| Formula | Symmetry | Case | Theory | Linear-response Néel temperature TN [K] |
|---|---|---|---|---|
| KMn2AsS | Cmcm | transition: Néel | r2SCAN linear response, Monte Carlo | 505 |
| MgMn4Te5 | Cmcm | transition: Néel | r2SCAN linear response, Monte Carlo | 302 |
| Ni7O8 | Fm-3m | transition: Néel | r2SCAN linear response, Monte Carlo | 403 |
| PdO | Fm-3m, No. 225 | - | r2SCAN linear response, Monte Carlo | 763 |
| PbBiCu4FeS6 | Pmc21, No. 26 | - | r2SCAN linear response, Monte Carlo | 208 |